{"formula": "Ca3Ag3Sb2As", "sg": "P-62m", "xc": "GGA-PBEsol", "cell volume V (Z = 1) [Å³]": 206.0, "volume per atom [Å³]": 22.89}
{"formula": "YNi4Ga2Al", "sg": "R-3m", "xc": "HISS", "unit cell volume (hexagonal axes) [Å³]": 338.9, "number of formula units Z": 3, "volume per atom [Å³]": 14.12}
{"formula": "ZnAl2SiN4", "sg": "I-42m", "xc": "r2SCAN+SOC", "unit cell volume [Å³]": 165.1, "number of formula units Z": 2}
{"formula": "BaPtGe3", "sg": "Fmm2", "xc": "OFR2", "volume of the unit cell [Å³]": 423.1, "number of atoms in the cell": 20, "volume per atom [Å³]": 21.16}